Simulation summary

crystal; theory; remark; result
trigonal La2O3 (0001)/La2Si2O7 (001) heterojunction; r²SCAN+rVV10 with HSE06 band edges; -; "valence band offset ΔEv (positive if lower in the substrate) 0.829 eV; conduction band offset ΔEc (positive if lower in the substrate) -0.845 eV"
GaP (110)/GaAs (110) heterojunction; r²SCAN+rVV10 with dielectric-dependent hybrid r²SCAN band edges; -; valence band offset ΔEv (positive if lower in the substrate) -0.57 eV
cubic BN (110)/cubic C (100) heterojunction, fit 4; r²SCAN+rVV10 with HSE06 band edges; -; "valence band offset ΔEv (positive if lower in the substrate) -0.475 eV; conduction band offset ΔEc (positive if lower in the substrate) 0.0124 eV"
CuBr (110)/ZnSiAs2 (110) heterojunction; hybrid DFT (HSE06); this method missed its lab check; "valence band offset ΔEv (positive if lower in the substrate) -0.33 eV; conduction band offset ΔEc (positive if lower in the substrate) 0.15 eV"
SrSe (100)/AlSb (100) heterojunction; r²SCAN+rVV10 with HSE06 band edges; -; "valence band offset ΔEv (positive if lower in the substrate) -1.79 eV; conduction band offset ΔEc (positive if lower in the substrate) -0.40 eV"
SrHBr (001)/ZnTe (110) heterojunction, fit 2; r²SCAN+rVV10 with HSE06 band edges; -; "valence band offset ΔEv (positive if lower in the substrate) -1.52 eV; conduction band offset ΔEc (positive if lower in the substrate) 1.23 eV"
Cu2MgSiSe4 (110)/HfS2 (0001) heterojunction; r²SCAN+rVV10 with HSE06 band edges; -; "valence band offset ΔEv (positive if lower in the substrate) 1.04 eV; conduction band offset ΔEc (positive if lower in the substrate) 1.31 eV"
I41/amd Mg2NF(101) on I-42d MgGeP2(110); r²SCAN+rVV10 with HSE06 band edges; -; "valence band offset ΔEv (positive if lower in the substrate) -1.44 eV; conduction band offset ΔEc (positive if lower in the substrate) 0.14 eV"
NaLuS2 (0001)/CaF2 (111) heterojunction; r²SCAN+rVV10 with HSE06 band edges; -; "valence band offset ΔEv (positive if lower in the substrate) 5.25 eV; conduction band offset ΔEc (positive if lower in the substrate) -0.996 eV"
F-43m CdS(110) on F-43m ZnTe(110); hybrid DFT (HSE06); -; valence band offset ΔEv (positive if lower in the substrate) -1.34 eV
BaNiO3 (10-10)/WS2 (0001) heterojunction; r²SCAN+rVV10 with HSE06 band edges; -; "valence band offset ΔEv (positive if lower in the substrate) -0.20 eV; conduction band offset ΔEc (positive if lower in the substrate) 1.50 eV"
SrGeO3 (11-1)/InN (10-10) heterojunction; r²SCAN+rVV10 with HSE06 band edges; -; "valence band offset ΔEv (positive if lower in the substrate) -2.48 eV; conduction band offset ΔEc (positive if lower in the substrate) 2.10 eV"
F-43m GaAs(110) on R-3m KYS2(10-14); r²SCAN+rVV10 with HSE06 band edges; -; "valence band offset ΔEv (positive if lower in the substrate) 1.60 eV; conduction band offset ΔEc (positive if lower in the substrate) -0.350 eV"
Ga2AsP (100) [zincblende (110)]/SnO (001) heterojunction; r²SCAN+rVV10 with HSE06 band edges; -; "valence band offset ΔEv (positive if lower in the substrate) -0.18 eV; conduction band offset ΔEc (positive if lower in the substrate) 1.33 eV"
Pnma MoO3(100) on Fm-3m K2O(111); r²SCAN+rVV10 with HSE06 band edges; -; "valence band offset ΔEv (positive if lower in the substrate) -2.34 eV; conduction band offset ΔEc (positive if lower in the substrate) -2.35 eV"
SnF3 (110)/CuGaSe2 (101) heterojunction; r²SCAN+rVV10 with HSE06 band edges; -; "valence band offset ΔEv (positive if lower in the substrate) -2.20 eV; conduction band offset ΔEc (positive if lower in the substrate) 0.406 eV"
NbFeSb (110)/ZnTe (110) heterojunction; r²SCAN+rVV10 with HSE06 band edges; -; "valence band offset ΔEv (positive if lower in the substrate) 0.71 eV; conduction band offset ΔEc (positive if lower in the substrate) -0.06 eV"
F-43m InAs(110) on P4/nmm BaHfN2(001); r²SCAN+rVV10 with HSE06 band edges; -; "valence band offset ΔEv (positive if lower in the substrate) -0.76 eV; conduction band offset ΔEc (positive if lower in the substrate) -2.61 eV"
R-3c LaAlO3(0001) on R-3m NaRhO2(0001); r²SCAN+rVV10 with HSE06 band edges; -; "valence band offset ΔEv (positive if lower in the substrate) -2.16 eV; conduction band offset ΔEc (positive if lower in the substrate) -0.160 eV"
AgAuF4 (100)/Si (100) heterojunction; r²SCAN+rVV10 with HSE06 band edges; -; "valence band offset ΔEv (positive if lower in the substrate) -1.44 eV; conduction band offset ΔEc (positive if lower in the substrate) -0.253 eV"
hexagonal GaN (0001)B/HfS2 (0001) heterojunction, fit 2; r²SCAN+rVV10 with HSE06 band edges; -; "valence band offset ΔEv (positive if lower in the substrate) 1.23 eV; conduction band offset ΔEc (positive if lower in the substrate) 2.59 eV"
CeO2 (111)/rhombohedral MoS2 (0001) heterojunction; r²SCAN+rVV10 with HSE06 band edges; -; "valence band offset ΔEv (positive if lower in the substrate) -1.79 eV; conduction band offset ΔEc (positive if lower in the substrate) 0.277 eV"
Fm-3m LiF(100) on P-43m Cu3VSe4(100); r²SCAN+rVV10 with HSE06 band edges; -; "valence band offset ΔEv (positive if lower in the substrate) -4.81 eV; conduction band offset ΔEc (positive if lower in the substrate) 5.34 eV"
P21/c LaTaO4(001) on R3m MoS2(0001); r²SCAN+rVV10 with HSE06 band edges; -; "valence band offset ΔEv (positive if lower in the substrate) -1.27 eV; conduction band offset ΔEc (positive if lower in the substrate) 2.31 eV"